First-principles data

Within r2SCAN+D3(BJ), Hf2Ti2SSe7 (P3m1) (+1% biaxial strain in the (0001) plane) is found to have a strain perpendicular to the (0001) plane of -0.552 %.

Within r2SCAN meta-GGA, Sn4Ti6Zr (R-3m, No. 166) ((0001) biaxial strain, ε = -1%) is found to have a strain perpendicular to the (0001) plane of 0.465 %.

Within r2SCAN meta-GGA, α-B (R-3m) (+1.2% biaxial strain in the (0001) plane) is found to have a strain perpendicular to the (0001) plane of -0.150 %.

Within r2SCAN meta-GGA, IrAg2CuAl4 (P3m1) (+1% biaxial strain in the (0001) plane) is found to have a strain perpendicular to the (0001) plane of -0.813 %.

CuGdO2 (P63/mmc, No. 194) ((0001) biaxial strain, ε = -3%) was studied in DFT (PBEsol), where its strain perpendicular to the (0001) plane equals 2.162 %.